Computed values

cubic Ca3 Cd1 Cl12 Rb4 (space group Im-3m) by LDA -> unit-cell volume (Z = 2) 1117 Å³
Ag2CuAl (space group P4mm) by MS-B86bl -> unit-cell volume (Z = 1) 60.40 Å³
tetragonal Au1 Ba2 Pt3 Sn4 (space group P-4m2) by r²SCAN -> unit-cell volume 247.0 Å³, number of formula units Z 1, volume per atom 24.70 Å³
trigonal Ca1 O3 Sr2 (space group P-3m1) by r²SCAN -> unit-cell volume (Z = 1) 96.06 Å³, volume per atom 16.01 Å³
orthorhombic Br4 Hf2 N4 Ti1 Zr1 (space group Fmm2) by PBE+D3(BJ) -> unit-cell volume (48 atoms) 978.8 Å³
trigonal Be2 K1 Li1 P2 (space group P-3m1) by PET-OMAD-S+D3(BJ) (machine-learned potential) -> unit-cell volume 94.30 Å³, number of atoms in the cell 6
Ga4P3As (space group P-4m2) by r²SCAN -> unit-cell volume (8 atoms) 166.7 Å³
Ac4Ni3Pt2Hf5Ge4As2F10 (space group R3m) by HSE06 -> unit-cell volume (hexagonal axes, 90 atoms) 1540 Å³, volume per atom 17.11 Å³
NiPu2HfS5 (space group Cmc21) by r²SCAN -> unit-cell volume (Z = 4) 699.5 Å³
Cu2HgSnTe4 (space group Ama2) by r²SCAN -> unit-cell volume 968.2 Å³, number of atoms in the cell 32
monoclinic Ni4 Si1 Zn1 (space group C2/m) by r²SCAN -> unit-cell volume (Z = 2) 130.9 Å³
CdI2-type HfSe2 by optB88-vdW -> unit-cell volume (3 atoms) 75.88 Å³
cubic Pb1 Se4 Sr3 (space group Pm-3m) by r2SCAN+rVV10 -> unit-cell volume (Z = 1) 240.3 Å³
cubic Rh2 Zr1 (space group Fd-3m) by r²SCAN -> unit-cell volume (24 atoms) 392.9 Å³
BaPbHf2O6 (space group Pmm2) by MACE-MPA-0+D3(BJ) (machine-learned potential) -> unit-cell volume (10 atoms) 145.2 Å³
orthorhombic B1 Fe3 Mn1 (space group Cmcm) by r²SCAN -> unit-cell volume 208.0 Å³, number of atoms in the cell 20